Computed values

With PBEsol on HSE06 bands+SOC, we obtain for hole transport in tetragonal ordered AlSb0.5As0.5 (P-4m2, #115) a drift mobility μ_d at T = 300 K of 630 cm² V⁻¹ s⁻¹, a weighted carrier mobility at 300 K of 110 cm² V⁻¹ s⁻¹, a diffusivity D (T = 300 K) of 16 cm²/s, a transport relaxation time τ at 300 K of 140 fs, an acoustic-phonon resistivity share ρ_ac/ρ to the nearest 5% of 10 and a m*_cond(300 K) of 0.39 mₑ.
With PBEsol on HSE06 bands+SOC, we obtain for hole transport in 1T-ZrS2 a 300 K charge-carrier drift mobility parallel to the a-axis of 11 cm² V⁻¹ s⁻¹ and a 300 K charge-carrier drift mobility parallel to the c-axis of 57 cm² V⁻¹ s⁻¹.
With PBEsol on HSE06 bands+SOC, we obtain for n-type carriers in tetragonal ordered Cd0.5Zn0.5Te (P-4m2, #115) a 300 K charge-carrier drift mobility parallel to the a-axis of 1300 cm² V⁻¹ s⁻¹ and a 300 K charge-carrier drift mobility parallel to the c-axis of 1200 cm² V⁻¹ s⁻¹.
Calculations on n-type carriers in chalcopyrite ZnGeP2 with PBEsol on HSE06 bands+SOC (remark: The power factor isn't converged with the carriers' mesh of wavevectors) yield a drift mobility μ_d at T = 300 K of 430 cm² V⁻¹ s⁻¹, a weighted carrier mobility at 300 K of 430 cm² V⁻¹ s⁻¹, a diffusivity D (T = 300 K) of 11 cm²/s, a transport relaxation time τ at 300 K of 94 fs and a m*_cond(300 K) of 0.39 mₑ.